Calculated properties

Q: What does HSE06 give for SrPb3Te4 (#65)?
A: The computed band gap is 1.46 eV.

Q: What does r²SCAN give for CeNiRh2B (#99)?
A: The volume is 14.2 Å³/atom.

Q: What does r²SCAN give for Na2TiF6 (#150) (at 300 K)?
A: The median free path (heat carriers) is 11 nm, the median speed (heat carriers) is 2.1 km/s and the median lifetime (heat carriers) is 5.4 ps.

Task: estimate the r2SCAN+rVV10 result for tetragonal ZrO2(101) with a Cu2MgSiS4(010) overlayer.
Answer: work of separation 0.864 J/m², shortest distance across 2.04 Å and interface dipole 0.949 eV

Task: estimate the r²SCAN result for Ru2ZrSn (#123).
Answer: absorption of a small sphere in water (400 to 700 nm) 7.3 μm²/μm³ and absorption of a small sphere in water (700 to 1350 nm) 3.8 μm²/μm³

Q: What does r²SCAN give for Nb6Mo (#12)?
A: The absorption of a small sphere in water (400 to 700 nm) is 12 μm²/μm³ and the absorption of a small sphere in water (700 to 1350 nm) is 4.4 μm²/μm³.

Task: estimate the r2SCAN with HSE06 band edges result for a nitrogen-for-oxygen substitution in PtP2O6 (#53) (site 4g at 0.25 0.35 0.25, in the growth that favours it most) (remark: further charges may be stable).
Answer: formation energy with Fermi level at valence band top (charge 0) 3.08 eV and formation energy with Fermi level at valence band top (charge -1) 4.42 eV

Q: What does r²SCAN give for Ni9Pt2Cu (#123)?
A: The mean Bader charge (Ni) is 0.15 e, the mean Bader charge (Pt) is -0.68 e and the mean Bader charge (Cu) is 0.03 e.